Simulation summary

| formula | symmetry | functional | result |
|---|---|---|---|
| CuGeAsSe | No. 160 | r2SCAN | phonon-limited resistivity at 300 K along the best direction 49.60 μΩ cm |
| ordered SrSe0.5S0.5 | No. 123 | r2SCAN+rVV10 | field gradient Vzz (Se) 0.00 ×10²¹ V/m²; field gradient Vzz (S) -0.009 ×10²¹ V/m²; field gradient's asymmetry (S) 0.00; quadrupole coupling size (S) 0.015 MHz; highest NQR line (S) 0.007 MHz |
| phenakite (Be2SiO4) | - | r2SCAN | electrons per atom (filled shells, Si 3p) 0.9; band centre from the valence band top (filled shells, Si 3p) -4.59 eV; electrons per atom (filled shells, O 2p) 5.1; band centre from the valence band top (filled shells, O 2p) -3.08 eV |
| Mo2B2O9 | No. 6 | HSE06 | calculated least direct gap 3.40 eV |